Calculated properties

crystal  space group  functional  result
In2PdNi  Fm-3m  r²SCAN  cell volume V 261.9 Å³; number of atoms in the cell 16
ilmenite-type ZnGeO3  R-3  PBEsol  cell volume V (hexagonal axes) 297.2 Å³; number of formula units Z 6
ZrGeSi4N8  Pm  MACE-MPA-0 (machine-learned potential)  cell volume V (Z = 1) 168.0 Å³; volume per atom 12.00 Å³
Zr3N4  R-3m  AM05  cell volume V (hexagonal axes) 254.2 Å³; number of atoms in the cell 21
Ni4SiGe3  Pm  PBEsol  cell volume V 102.4 Å³; number of atoms in the cell 8
scheelite-type MoCaO4  I4_1/a  r2SCAN+rVV10  cell volume V 306.0 Å³; number of atoms in the cell 24
AuPd6Fe2  Fmmm  PBEsol  cell volume V (Z = 4) 514.3 Å³
Zn3CaSe3Te  R3m  r²SCAN  cell volume V (hexagonal axes) 649.1 Å³; number of atoms in the cell 24
TiGe2O6  C2/c  r²SCAN  cell volume V (36 atoms) 463.0 Å³
Ir3Te2  R32  PET-OMAD-S (machine-learned potential)  cell volume V (hexagonal axes, Z = 3) 298.8 Å³
C8O4S2  Pnnm  rVV10  cell volume V (Z = 2) 392.6 Å³
AgPd3Nb2  P4mm  SevenNet-0 (machine-learned potential)  cell volume V (6 atoms) 99.99 Å³